Simulation summary

[PET-OMAD-S (machine-learned potential)] η-AuSn₄ (#68), -0.8% axial strain in the [100] direction: frequency of the lowest Γ-point optical mode (negative values denote imaginary frequencies) = 34.42 cm^-1
[rVV10] MoSe₈TiW₂ (#25): frequency of the lowest Γ-point optical mode (negative values denote imaginary frequencies) = 20.53 cm^-1
[HSEsol] GdNSn (#129), at p = 0.5 GPa: frequency of the lowest Γ-point optical mode (negative values denote imaginary frequencies) = 24.73 cm^-1
[HSE06 hybrid DFT] TiAg2Sb (P4/mmm): frequency of the lowest Γ-point optical mode (negative values denote imaginary frequencies) = 67.46 cm^-1
[PET-OMAD-S (machine-learned potential)] HfPtS₈Sn₂ (#12), +3% equibiaxial strain in (100): frequency of the lowest Γ-point optical mode (negative values denote imaginary frequencies) = 18.34 cm^-1
[r2SCAN meta-GGA] AgNa₂O₂Rb (#58): frequency of the lowest Γ-point optical mode (negative values denote imaginary frequencies) = 42.23 cm^-1
[PET-OMat-S (machine-learned potential)] NbSi₂Ti₂ (#127), -3% axial strain in the [110] direction: frequency of the lowest Γ-point optical mode (negative values denote imaginary frequencies) = 128.8 cm^-1
[rVV10] PtS₆SnTi (#146), at p = 6 GPa: frequency of the lowest Γ-point optical mode (negative values denote imaginary frequencies) = -72.74 cm^-1
[DFT (PBEsol)] Hg₂MgSSeTe (#4): frequency of the lowest Γ-point optical mode (negative values denote imaginary frequencies) = 22.63 cm^-1
[r2SCAN meta-GGA] HfMg₂O₄ (#227), at p = 8 GPa: frequency of the lowest Γ-point optical mode (negative values denote imaginary frequencies) = 131.9 cm^-1, average κ_L at 300 K = 23.05 W m⁻¹ K⁻¹, average κ_L at 300 K (isotopically pure) = 23.50 W m⁻¹ K⁻¹
[DFT (PBEsol)] PS₃Tl₃ (#160): frequency of the lowest Γ-point optical mode (negative values denote imaginary frequencies) = 17.75 cm^-1
[DFT (PBEsol)] Rh₃Sn₄ (#166): frequency of the lowest Γ-point optical mode (negative values denote imaginary frequencies) = 85.56 cm^-1
[r2SCAN+D3(BJ)] CdI2-type S₂Si, +1.5% equibiaxial strain in (0001): frequency of the lowest Γ-point optical mode (negative values denote imaginary frequencies) = 239.5 cm^-1
[MACE-MPA-0+D3(BJ) (machine-learned potential)] GeInNaS₄ (#82): frequency of the lowest Γ-point optical mode (negative values denote imaginary frequencies) = 70.56 cm^-1
[DFT (PBEsol)] Al₉NbTiW (#42): frequency of the lowest Γ-point optical mode (negative values denote imaginary frequencies) = 113.9 cm^-1
[DFT (PBEsol)] Zr3Co4Ge4 (Immm): frequency of the lowest Γ-point optical mode (negative values denote imaginary frequencies) = 94.52 cm^-1